DFT results

## Ba3Sn2Bi3 (C2/m)
r2SCAN+rVV10 results
formation energy: -0.81 eV/atom

## Au$_{3}$CuS$_{2}$ (I4$_{1}$/amd, No. 141)
HSE results
calculated smallest direct gap: 1.156 eV
hole mass (harmonic mean over directions): 0.220 m_e

## CaZn$_{2}$O$_{3}$ (Pmmn, No. 59)
GGA-PBEsol results
formation energy: -1.94 eV/atom

## CuCo(SO$_{4}$)$_{2}$ (P2$_{1}$/c, No. 14)
r2SCAN+U results
energy above hull: 0.0 meV/atom
density: 3.79 g/cm³

## Ca$_{4}$GeTe$_{2}$S$_{3}$ (C2, No. 5)
r²SCAN results
onset of strong absorption (10 per μm): 2.940 eV
reflectance at 589 nm: 23.60 %
refractive index at 589 nm: 2.890
extinction coefficient at 589 nm: 0.000
refractive index at 193 nm: 1.827
extinction coefficient at 193 nm: 1.763

## MgPb$_{2}$Sn$_{3}$Te$_{5}$Se (Cm, No. 8)
r²SCAN results
formation energy: -0.47 eV/atom

## BaCuSb (P6$_{3}$/mmc, No. 194)
HSE06 + SOC results
undoped carriers of each sign (300 K): 6.5e+18 per cm³
undoped carriers of each sign (600 K): 1.7e+19 per cm³
undoped carriers of each sign (900 K): 3.6e+19 per cm³

## SrGaAs (Pnma), at 600 K
r2SCAN+rVV10 results
remark: metallic, and in good metals electrons carry most of the heat; the lattice part leaves out scattering by electrons, so may be too high
lattice thermal conductivity: 1.6 W/(m K)
isotopically pure lattice thermal conductivity: 1.6 W/(m K)
lattice thermal conductivity in 100 nm grains: 1.3 W/(m K)
lattice thermal diffusivity: 1.0 mm²/s
isochoric heat capacity: 1.60 MJ/(m³ K)
heat capacity weighted anharmonic linewidth percent of frequency: 3.8

## Imm2 Cu2GeTe3(010) on F-43m InP(110)
r2SCAN+rVV10 with HSE06 band edges results
remark: this method failed a lab check: a barrier's change between two metals on one substrate
electron barrier: 0.659 eV
hole barrier: 0.723 eV

## CuAuGa$_{2}$S$_{4}$ (I-4, No. 82)
HSE06 + SOC results
undoped Seebeck coefficient (900 K): -664 μV/K

## C$_{2}$H$_{8}$CoMoN$_{2}$O$_{4}$ (P2$_{1}$/c, No. 14)
r2SCAN+rVV10 results
layer net moment: 3 μB per formula unit
layer thickness between outermost nuclei: 9.96 Å
layer spacing in the crystal: 9.75 Å
shortest contact between layers: 2.26 Å

## LaRu$_{2}$As$_{2}$ (P4/nmm, No. 129)
r²SCAN results
permittivity at 633 nm (ε1): 2.1
permittivity at 633 nm (ε2): 19